We ran r2SCAN on cuprous phosphate (Cu3PO4) in P-43m and found that its energy above hull (E_hull) is 172 meV per atom, its atomisation energy per atom is 4.49 eV per atom, its DOS(EF) is 0.11 per eV per atom, its Sommerfeld parameter γ from the bare DOS at EF is 2.00 mJ/(mol K²) and its density ρ is 5.31 g cm⁻³.
When the Cr-Rh compound CrRh2 in P63/mmc is calculated with r2SCAN, the energy above hull (E_hull) is 66 meV per atom, the atomisation energy per atom is 4.88 eV per atom, the DOS(EF) is 0.73 per eV per atom, the Sommerfeld parameter γ from the bare DOS at EF is 5.16 mJ/(mol K²) and the density ρ is 10.57 g cm⁻³.